Crystal & Space group & Theory & Result \\
\hline
orthorhombic Sr$_{2}$ZnAl & Amm2, orthorhombic & DFT-r2SCAN & 3d-projected electron count per Zn site in the occupied bands 10; occupied Zn 3d band center relative to the Fermi level -7.28 eV; 3p-projected electron count per Al site in the occupied bands 3.5; occupied Al 3p band center relative to the Fermi level -1.37 eV \\
tetragonal La$_{2}$Rh$_{3}$InAs$_{4}$ & P$\bar{4}$m2, tetragonal & DFT-r2SCAN & 5d-projected electron count per La site in the occupied bands 2.1; occupied La 5d band center relative to the Fermi level -2.99 eV; 4f-projected electron count per La site in the occupied bands 0.2; occupied La 4f band center relative to the Fermi level -1.87 eV; 4d-projected electron count per Rh site in the occupied bands 8.3; occupied Rh 4d band center relative to the Fermi level -2.75 eV \\